## MgSO4·H2O (space group C2/c)
HSE results
net magnetic moment: 0.0 μB per atom

## Th2S3-type Ti2O3 (space group Pnma)
r²SCAN results
density: 5.30 g/cm³
energy above competing phases: -21 meV/atom
cohesive energy: 6.74 eV/atom
expt.: Ti2O3 (R-3c): cohesive energy 6.666 eV per atom; Ti2O3 (hexagonal, R-3c): density 4.6 g/cm³ (theoretical density)